{"formula": "monoclinic La6Se5S", "sg": "No. 12", "xc": "r2SCAN+rVV10", "Im ε_inter at ħω = 0.5 eV": 36, "Im ε_inter at ħω = 0.75 eV": 11, "Im ε_inter at ħω = 1 eV": 5.0, "Im ε_inter at ħω = 1.25 eV": 2.9, "Im ε_inter at ħω = 1.5 eV": 2.5, "Im ε_inter at ħω = 2 eV": 2.1}
{"formula": "Sc2CBr2", "sg": "P-3m1", "xc": "DFT-HSE06", "calculated energy gap [eV]": 1.5}
{"formula": "triclinic chromium vanadium oxide (CrVO3)", "sg": "No. 1", "xc": "r2SCAN+U", "minimum V–O interatomic distance [Å]": 1.94, "minimum Cr–O interatomic distance [Å]": 1.96}
{"formula": "orthorhombic gallium aluminum nitride (GaAl2N3)", "sg": "No. 71", "xc": "DFT-r2SCAN", "lowest zone-centre optic mode frequency (negative when imaginary) [cm^-1]": 196.8, "mean phonon thermal conductivity κph at a temperature of 300 K [W/(m K)]": 27.71, "κl,avg (300 K, no isotope scattering) [W/(m K)]": 27.92}
{"formula": "orthorhombic SrB5O7F3", "sg": "No. 36", "xc": "DFT-r2SCAN", "high-frequency dielectric constant": 2.31, "ionic permittivity": 2.49, "index of refraction": 1.52, "n_max − n_min": 0.098, "sub-bandgap reflectance": 0.043, "high-frequency polarizability α∞ [Å³ per formula unit]": 12.8}
{"formula": "trigonal strontium copper cadmium antimonide (Sr3Cu2Cd2Sb4)", "sg": "No. 164", "xc": "r2SCAN+rVV10", "me* in the ab plane [m_e]": 0.44, "effective mass of electrons along the crystallographic c axis [m_e]": 2.7}
{"formula": "Co5Ir", "sg": "C2/m", "xc": "DFT-r2SCAN", "bulk elastic modulus [GPa]": 216}
{"formula": "tetragonal Ni2O(SO4)", "sg": "No. 141", "xc": "DFT-HSE06", "calculated energy gap [eV]": 4.1}
{"formula": "monoclinic cesium silver zirconium telluride (CsAgZrTe3)", "sg": "No. 11", "xc": "r2SCAN+rVV10", "energy above the hull (EAH) [meV/atom]": 0.0, "cohesive energy (E_coh) [eV per atom]": 3.88, "density [g cm⁻³]": 5.82, "ΔHf (incl. SOC) [eV per atom]": -0.969}
{"formula": "orthorhombic CuGaSeS", "sg": "No. 24", "xc": "DFT-r2SCAN", "bulk elastic modulus [GPa]": 77}
{"formula": "tetragonal Sr-Mg-Cu compound SrMg2Cu2", "sg": "No. 139", "xc": "DFT-r2SCAN", "ε′(633 nm)": -16, "imaginary permittivity ε″ at 633 nm": 8.8}
{"formula": "Cu2InAlTe4", "sg": "I-42m", "case": "(001) surface, ending in half a plane of Cu over 2 Te, from the bulk band edges", "xc": "DFT-HSE06", "E_vac − E_CBM [eV]": 3.8}
{"formula": "orthorhombic Ni-Pt compound Ni3Pt", "sg": "No. 25", "xc": "DFT-r2SCAN", "Pt spin moment magnitude (with SOC) [μ_B]": 0.35, "net μ_spin (SOC) [μB per formula unit]": 2.64}
{"formula": "KAuH2F8", "sg": "C2/m", "xc": "DFT-r2SCAN", "ΔHf [eV per atom]": -1.7}
{"formula": "monoclinic potassium actinium niobium oxide (KAc2NbO6)", "sg": "No. 12", "xc": "r2SCAN + SOC", "valence-band spin-splitting energy [meV]": 0.00, "VB spin-splitting coefficient α [eV Å]": 0.00, "spin-orbit-induced spin splitting in the conduction band [meV]": 0.00, "k-linear conduction-band spin-splitting coefficient [eV Å]": 0.00}
{"formula": "Mn3Co3Ga2", "sg": "Pmmm", "xc": "DFT-r2SCAN", "bulk elastic modulus [GPa]": 100}